Simulation summary

formula, symmetry, method, remark, Pugh's ratio B/G, compressional wave velocity [km s⁻¹], transverse elastic wave velocity v_t [km s⁻¹], average elastic wave velocity v_m [km s⁻¹], θ_Debye [K], minimum lattice thermal conductivity [W/m-K]
Ba2Pd4AlSn, "P-3m1, No. 164", r²SCAN, "metallic, and in good metals electrons carry most of the heat", 2.74, 3.53, 1.75, 1.97, 200, 0.46
V2CrRu, P4/mmm, r²SCAN, "metallic, and in good metals electrons carry most of the heat", 1.55, 6.20, 3.66, 4.05, 514, 1.4
Ba2HfMoO6, "I4/mmm, No. 139", r2SCAN+U, -, 1.84, 6.26, 3.51, 3.91, 481, 1.3
Ti5Pd4In, "Pmmm, No. 47", r²SCAN, "metallic, and in good metals electrons carry most of the heat", 2.65, 5.23, 2.62, 2.94, 346, 0.91
Sr2CuGa3, "Fmmm, No. 69", r²SCAN, "metallic, and in good metals electrons carry most of the heat", 1.73, 4.07, 2.33, 2.58, 264, 0.57
Ag2Sc2ZrS6, "P-31m, No. 162", r²SCAN, -, 3.16, 4.66, 2.20, 2.47, 268, 0.67
ZnGaAl14, "Amm2, No. 38", r²SCAN, "metallic, and in good metals electrons carry most of the heat", 2.53, 6.37, 3.25, 3.64, 430, 1.1
Au5In2Ga, "P1, No. 1", r²SCAN, "metallic, and in good metals electrons carry most of the heat", 6.05, 2.76, 1.02, 1.15, 127, 0.37
Sb5Se8, F-43m, r2SCAN+rVV10, "metallic, and in good metals electrons carry most of the heat", 7.87, 2.71, 0.89, 1.02, 96, 0.25
Mg2Pt3O8, "R-3m, No. 166", r²SCAN, -, 3.33, 4.95, 2.29, 2.58, 338, 1.0
TlThF5, "P2_1/c, No. 14", r²SCAN, -, 2.30, 3.01, 1.58, 1.77, 207, 0.53
La2Ni16Cu, "R3m, No. 160", r²SCAN, "metallic, and in good metals electrons carry most of the heat", 2.13, 5.37, 2.88, 3.22, 410, 1.1